DFT results

compound; symmetry; system; functional; remark; result; experiment
Ti2O; Pnnm; in the Zr2O lattice; PBEsol+DMFT; -; electronic specific-heat coefficient γ 5.343 mJ/(mol K²); -
ZnBeSe2; I-42d; -; first-order quasi-harmonic phonons in HSE06 (with r2SCAN's k-mesh correction); -; "α_L (directional avg., 300 K, HSE06) 8.0 ppm/K; average linear CTE (300–1000 K, HSE06) 9.2 ppm/K; thermodynamic Grüneisen parameter at room temperature calculated with the HSE06 hybrid functional 0.92; HSE06-calculated thermal pressure slope α_V·K_T at room temperature 1.66 MPa/K; HSE06-calculated bulk modulus in the Reuss approximation at room temperature 68.4 GPa; heat capacity at constant pressure at 300 K by HSE06 88.0 J/(mol K)"; -
Pd5Al3 with Zn on 8 of 20 Pd sites and Ga on 6 of 12 Al sites; -; -; r²SCAN; it fails the test of stability; "volumetric change from elements to compound -8.90 %; energy of formation ΔE_f -0.541 eV/atom; signed distance to the convex hull of competing phases (negative if stable) 0.058 eV/atom"; -
SrPt4Sn; F-43m; -; r²SCAN; -; "energy above the convex hull 132 meV per atom; E_coh per atom 5.22 eV per atom; electronic density of states at the Fermi level N(E_F) 0.55 per eV per atom; unrenormalized Sommerfeld coefficient γ_0 7.80 mJ/(mol K²); density 14.36 g cm⁻³; formation enthalpy with spin-orbit coupling -0.555 eV per atom"; -
Cs3MnO3; P-1; -; r2SCAN+U; -; "phonon entropy S_ph(50 K) 48.3 J/(mol K); phonon entropy S_ph(100 K) 109.2 J/(mol K); phonon entropy S_ph(200 K) 194.6 J/(mol K); phonon entropy S_ph(298 K) 254.1 J/(mol K); phonon entropy S_ph(600 K) 368.2 J/(mol K); phonon entropy S_ph(1000 K) 455.7 J/(mol K)"; -
Al2PAs; P2_1/m; -; PET-OMAD-S (machine-learned potential); -; "lowest ω_opt(Γ) (< 0 if imaginary) 51.09 1/cm; mean coefficient of linear thermal expansion at room temperature 3.483 ppm/K; mode-averaged Grüneisen parameter at room temperature 0.434; isobaric heat capacity at room temperature 86.92 J/(mol K); absolute entropy at 298.15 K 102.84 J/(mol K)"; -
YAl; Cmcm; -; r²SCAN; -; "phonon entropy S_ph(50 K) 6.0 J/(mol K); phonon entropy S_ph(100 K) 21.4 J/(mol K); phonon entropy S_ph(200 K) 47.2 J/(mol K); phonon entropy S_ph(298 K) 65.2 J/(mol K); phonon entropy S_ph(600 K) 98.8 J/(mol K); phonon entropy S_ph(1000 K) 124.0 J/(mol K)"; -
WMoO4; Imm2; -; PBEsol+DMFT; -; electronic specific-heat coefficient γ 7.896 mJ/(mol K²); -
amorphous Si0.5Y0.32Al0.18Ox; -; -; r2SCAN+rVV10; a learned potential made the glass; "vibrational entropy at room temperature 1.94 k_B per atom; zero point energy E_ZP 89.2 meV per atom"; -
Ti5Ta5Si6; Amm2; -; r²SCAN; -; "energy above the convex hull 34 meV per atom; E_coh per atom 6.40 eV per atom; electronic density of states at the Fermi level N(E_F) 0.70 per eV per atom; unrenormalized Sommerfeld coefficient γ_0 26.6 mJ/(mol K²); density 8.88 g cm⁻³; formation enthalpy with spin-orbit coupling -0.708 eV per atom"; -
Sr3Au2; R-3; -; r²SCAN; -; "constant-volume heat capacity (Cv, 50 K) 84.0 J/(mol K); constant-volume heat capacity (Cv, 100 K) 111.5 J/(mol K); constant-volume heat capacity (Cv, 200 K) 121.0 J/(mol K); constant-volume heat capacity (Cv, 298 K) 123.0 J/(mol K); constant-volume heat capacity (Cv, 600 K) 124.5 J/(mol K); constant-volume heat capacity (Cv, 1000 K) 124.5 J/(mol K)"; -
LaNbO4; P2/c; -; PBEsol; -; "lowest ω_opt(Γ) (< 0 if imaginary) 111.8 1/cm; mean coefficient of linear thermal expansion at room temperature 7.247 ppm/K; mode-averaged Grüneisen parameter at room temperature 1.299; isobaric heat capacity at room temperature 118.08 J/(mol K); absolute entropy at 298.15 K 121.80 J/(mol K)"; LaNbO4 (monoclinic fergusonite-type, C2/c): linear thermal expansion coefficient 17.3 10⁻⁶/K (average below the monoclinic-tetragonal transition)